First-principles data

When C11H12O4 (space group Cc) is calculated with r2SCAN+rVV10 shifted to the HSE06 gap, the energy at which direct absorption first reaches 1 per micrometre is 4.60 eV, the calculated E_onset − E_g is 0.00 eV, the energy at which direct absorption first reaches 10 per micrometre is 4.65 eV, the absorption coefficient at 589 nm from direct transitions is 0.00 per μm and the limiting efficiency of a 0.5-micrometre-thick solar cell based on the direct absorption spectrum is 0.0 %.
We ran r2SCAN shifted to the HSE06 gap on RbSb₂(PO₄)(SO₄)₂ (space group P1̄, No. 2) and found that its energy at which direct absorption first reaches 1 per micrometre is 5.65 eV, its calculated E_onset − E_g is 0.06 eV, its energy at which direct absorption first reaches 10 per micrometre is 5.70 eV, its absorption coefficient at 589 nm from direct transitions is 0.00 per μm and its limiting efficiency of a 0.5-micrometre-thick solar cell based on the direct absorption spectrum is 0.0 %.
When FrSr2AtO6 (space group R3) is calculated with r2SCAN shifted to the HSE06 gap, the energy at which direct absorption first reaches 1 per micrometre is 3.06 eV, the calculated E_onset − E_g is 0.24 eV, the energy at which direct absorption first reaches 10 per micrometre is 3.30 eV, the absorption coefficient at 589 nm from direct transitions is 0.00 per μm and the limiting efficiency of a 0.5-micrometre-thick solar cell based on the direct absorption spectrum is 3.8 %.
We ran r2SCAN shifted to the HSE06 gap on NaCaLaH₆ (space group P3, No. 143) and found that its energy at which direct absorption first reaches 1 per micrometre is 4.49 eV, its calculated E_onset − E_g is 0.37 eV, its energy at which direct absorption first reaches 10 per micrometre is 4.64 eV, its absorption coefficient at 589 nm from direct transitions is 0.00 per μm and its limiting efficiency of a 0.5-micrometre-thick solar cell based on the direct absorption spectrum is 0.0 %.
We ran r2SCAN shifted to the HSE06 gap on Mg3(BO3)2 (space group Pnnm) and found that its energy at which direct absorption first reaches 1 per micrometre is 7.85 eV, its calculated E_onset − E_g is 0.58 eV, its energy at which direct absorption first reaches 10 per micrometre is 8.72 eV, its absorption coefficient at 589 nm from direct transitions is 0.00 per μm and its limiting efficiency of a 0.5-micrometre-thick solar cell based on the direct absorption spectrum is 0.0 %.
We ran r2SCAN+rVV10 shifted to the HSE06 gap on K₃Ac₂InS₆ (space group C2/m, No. 12) and found that its energy at which direct absorption first reaches 1 per micrometre is 3.00 eV, its calculated E_onset − E_g is 0.02 eV, its energy at which direct absorption first reaches 10 per micrometre is 3.24 eV, its absorption coefficient at 589 nm from direct transitions is 0.00 per μm and its limiting efficiency of a 0.5-micrometre-thick solar cell based on the direct absorption spectrum is 4.5 %.
When La₂OS₂ (space group P2₁/c, No. 14) is calculated with r2SCAN shifted to the HSE06 gap, the energy at which direct absorption first reaches 1 per micrometre is 3.44 eV, the calculated E_onset − E_g is 0.12 eV, the energy at which direct absorption first reaches 10 per micrometre is 3.99 eV, the absorption coefficient at 589 nm from direct transitions is 0.00 per μm and the limiting efficiency of a 0.5-micrometre-thick solar cell based on the direct absorption spectrum is 1.4 %.
When FrYS₂ (space group R3̄m, No. 166) is calculated with r2SCAN+rVV10 shifted to the HSE06 gap, the energy at which direct absorption first reaches 1 per micrometre is 3.51 eV, the calculated E_onset − E_g is 0.49 eV, the energy at which direct absorption first reaches 10 per micrometre is 3.72 eV, the absorption coefficient at 589 nm from direct transitions is 0.00 per μm and the limiting efficiency of a 0.5-micrometre-thick solar cell based on the direct absorption spectrum is 1.0 %.